ZnCu6O8 (space group Fm-3m) was studied in r2SCAN+DMFT at 600 K, where its magnetic ions' share of the states at the poorer edge of the gap by DMFT, taken as 0 if there is no gap or a wide band sets it equals 0.00 %.
Within r2SCAN+DMFT at 600 K, Ti3GaN2 (space group P63/mmc) is found to have a magnetic ions' share of the states at the poorer edge of the gap by DMFT, taken as 0 if there is no gap or a wide band sets it of 0.00 %.